Calculated properties

NiGa co-doped with Co (3 of 10 Ni sites) and Sn (4 of 10 Ga sites) by r²SCAN (remark: it fails the test of stability) → relative formation volume -16.37 %, enthalpy of formation from the elements -0.1307 eV/atom, formation energy relative to competing phases 0.1686 eV/atom
NiPdAuIn in Pmmm, no. 47 by r²SCAN → E_hull 51 meV per atom, cohesive energy of the solid 3.90 eV/atom, N(E_F) 0.21 per eV per atom, band value of the electronic specific heat coefficient 1.96 mJ/(mol K²), crystallographic density D_x 12.73 g cm⁻³, formation energy E_f calculated with spin–orbit coupling (SOC) -0.268 eV/atom
MgZn7Se8 in C2, no. 5 by r2SCAN, harmonic, at constant volume → harmonic vibrational heat capacity at 298 K calculated with r2SCAN 378 J/(mol K)
HfTaC in Pnma, no. 62 by r2SCAN, harmonic → ratio of upper to lower edge energy of the lowest-energy phonon gap with the r2SCAN meta-GGA (taken as 1 if gapless) 2.63, ZPVE (r²SCAN) 55.3 meV per atom, harmonic vibrational entropy at 298 K from r2SCAN 77.7 J/(mol K)
amorphous 57.1SiO2–21.4Al2O3–21.4P2O5 (mol%) by r2SCAN+rVV10 (remark: a learned potential made the glass) → S_vib(300 K) 1.73 k_B per atom, zero point energy E_ZP 103 meV per atom
Y2CoSi3 in P6/mmm, no. 191 by r²SCAN → E_hull 23 meV per atom, cohesive energy of the solid 5.27 eV/atom, N(E_F) 0.47 per eV per atom, band value of the electronic specific heat coefficient 6.72 mJ/(mol K²), crystallographic density D_x 4.83 g cm⁻³
VSn2Se6 in C2/m by PBEsol+DMFT → γ 34.299 mJ/(mol K²)
Au2ReCl8 in P-1, no. 2 by r2SCAN+rVV10 → E_hull 57 meV per atom, cohesive energy of the solid 2.96 eV/atom, N(E_F) 0.46 per eV per atom, band value of the electronic specific heat coefficient 11.8 mJ/(mol K²), crystallographic density D_x 5.39 g cm⁻³, formation energy E_f calculated with spin–orbit coupling (SOC) -0.577 eV/atom
SrPt2AlGe in P4/nmm, no. 129 by r²SCAN → E_hull 78 meV per atom, cohesive energy of the solid 5.09 eV/atom, N(E_F) 0.54 per eV per atom, band value of the electronic specific heat coefficient 6.35 mJ/(mol K²), crystallographic density D_x 9.77 g cm⁻³, formation energy E_f calculated with spin–orbit coupling (SOC) -0.945 eV/atom
ZrNbCN in P4/mmm, no. 123 by r²SCAN → S_298.15 75.36 J/(mol K)
CrNi5Sb in P4/mmm, no. 123 by r²SCAN → E_hull 89 meV per atom, cohesive energy of the solid 4.17 eV/atom, N(E_F) 0.54 per eV per atom, band value of the electronic specific heat coefficient 8.82 mJ/(mol K²), crystallographic density D_x 8.59 g cm⁻³, formation energy E_f calculated with spin–orbit coupling (SOC) 0.018 eV/atom
Hf4Zr4MoW3Ir4 in P-43m, no. 215 by PBEsol+DMFT → γ 33.18 mJ/(mol K²)
amorphous Hf0.5Ba0.24Si0.18Zr0.08O1.237N0.349 by r2SCAN+rVV10 (remark: a learned potential made the glass) → S_vib(300 K) 2.61 k_B per atom, zero point energy E_ZP 69.3 meV per atom
Dy2Pt9Ge3 in C2/c, no. 15 by r²SCAN (remark: 4f levels left out) → E_hull 12 meV per atom, N(E_F) 0.33 per eV per atom, band value of the electronic specific heat coefficient 11.1 mJ/(mol K²), crystallographic density D_x 16.31 g cm⁻³, formation energy E_f calculated with spin–orbit coupling (SOC) -0.807 eV/atom
BaCo(PO4)2 in R-3, no. 148 by r2SCAN+U → isochoric molar heat capacity at 50 K 31 J/(mol K), isochoric molar heat capacity at 100 K 78 J/(mol K), isochoric molar heat capacity at 200 K 151 J/(mol K), isochoric molar heat capacity at 298 K 197 J/(mol K), isochoric molar heat capacity at 600 K 260 J/(mol K), isochoric molar heat capacity at 1000 K 283 J/(mol K)
NaCuO2 in C2/m by r2SCAN+U, harmonic → upper limit over lower limit of the lowest-frequency gap in the r2SCAN+U phonon spectrum (set to 1 without a gap) 1.17, zero-point energy (r2SCAN+U) 64.0 meV per atom, lattice vibrational entropy at 298 K from r²SCAN+U harmonic phonons 80.4 J/(mol K)
Ba2In2O5 in Pmm2 by r²SCAN → vibrational entropy at 50 K 26.1 J/(mol K), vibrational entropy at 100 K 82.8 J/(mol K), vibrational entropy at 200 K 181.8 J/(mol K), vibrational entropy at 298 K 254.7 J/(mol K), vibrational entropy at 600 K 398.7 J/(mol K), vibrational entropy at 1000 K 510.3 J/(mol K)
ZrPtIn in F-43m, no. 216 by GGA-PBEsol (remark: doubtful: the average over energy may be far from the value at the Fermi level itself, and can even change the other way) → C_P(T = 300 K) 76.23 J/(mol K), S_298.15 121.26 J/(mol K)
TiNbZnIn in Pmmm, no. 47 by r²SCAN → E_hull 39 meV per atom, cohesive energy of the solid 3.94 eV/atom, N(E_F) 0.52 per eV per atom, band value of the electronic specific heat coefficient 4.92 mJ/(mol K²), crystallographic density D_x 7.71 g cm⁻³
TaVSi2As2 in P4mm, no. 99 by PBEsol+DMFT → γ 5.724 mJ/(mol K²)
Ca2MoO4 in Pbca by r2SCAN+U → vibrational entropy at 50 K 6.3 J/(mol K), vibrational entropy at 100 K 29.4 J/(mol K), vibrational entropy at 200 K 88.2 J/(mol K), vibrational entropy at 298 K 138.6 J/(mol K), vibrational entropy at 600 K 246.4 J/(mol K), vibrational entropy at 1000 K 332.5 J/(mol K)
LiPdAl2 in Fm-3m, no. 225 by r²SCAN → isochoric molar heat capacity at 50 K 14.4 J/(mol K), isochoric molar heat capacity at 100 K 42.0 J/(mol K), isochoric molar heat capacity at 200 K 74.0 J/(mol K), isochoric molar heat capacity at 298 K 86.0 J/(mol K), isochoric molar heat capacity at 600 K 96.0 J/(mol K), isochoric molar heat capacity at 1000 K 98.4 J/(mol K)
VCo3 in I4/mmm, on the lattice of VPd3 by PBEsol+DMFT → γ 109.20 mJ/(mol K²)
Ca2OsH6 in Fm-3m, no. 225 by r²SCAN → vibrational entropy at 50 K 8.1 J/(mol K), vibrational entropy at 100 K 32.4 J/(mol K), vibrational entropy at 200 K 77.4 J/(mol K), vibrational entropy at 298 K 115.2 J/(mol K), vibrational entropy at 600 K 210.6 J/(mol K), vibrational entropy at 1000 K 302.4 J/(mol K)
Li3UO3N in Fmmm, no. 69, temperature: 300 by PET-OMat, anharmonic (SCPH), at 300 K, on a structure that the potential relaxed and DFT didn't → SCPH atomic volume at room temperature using a machine learning interatomic potential 11.67 Å³/atom, SCPH vibrational entropy S_vib at room temperature (MLIP) 148.8 J/(mol K)
Ni2TeS3 in R-3m by r2SCAN+rVV10, harmonic, at constant volume → harmonic vibrational heat capacity at 298 K calculated with r2SCAN 133.8 J/(mol K)
TiSi5C6 in P3m1, no. 156 by PET-OMAD-S (machine-learned potential) → lowest ω_opt(Γ) (< 0 if imaginary) 94.07 cm-1, linear CTE α_avg (300 K) 1.965 ×10⁻⁶ K⁻¹, mode-averaged Grüneisen parameter at room temperature 0.521, C_P(T = 300 K) 176.3 J/(mol K), S_298.15 135.8 J/(mol K)
Zr2BN in Cmcm by r2SCAN, harmonic → ratio of upper to lower edge energy of the lowest-energy phonon gap with the r2SCAN meta-GGA (taken as 1 if gapless) 1.54, ZPVE (r²SCAN) 66.2 meV per atom, harmonic vibrational entropy at 298 K from r2SCAN 73.2 J/(mol K)
SnGeSi6 in P-42m, no. 111 by PET-OMAD-S (machine-learned potential) → lowest ω_opt(Γ) (< 0 if imaginary) 72.36 cm-1, linear CTE α_avg (300 K) 2.799 ×10⁻⁶ K⁻¹, mode-averaged Grüneisen parameter at room temperature 0.402, C_P(T = 300 K) 169.44 J/(mol K), S_298.15 199.68 J/(mol K)
ZrVC in P2_1/m, no. 11 by PBEsol+DMFT → γ 8.097 mJ/(mol K²)
Sc5Rh6In in Cmmm, no. 65 by r²SCAN → E_hull 8 meV per atom, cohesive energy of the solid 5.62 eV/atom, N(E_F) 0.23 per eV per atom, band value of the electronic specific heat coefficient 6.4 mJ/(mol K²), crystallographic density D_x 8.05 g cm⁻³
amorphous 74.7SnO2–9.9In2O3–8.8WO3–6.6ZnO (mol%) by r2SCAN+rVV10 (remark: a learned potential made the glass) → S_vib(300 K) 2.45 k_B per atom, zero point energy E_ZP 67.9 meV per atom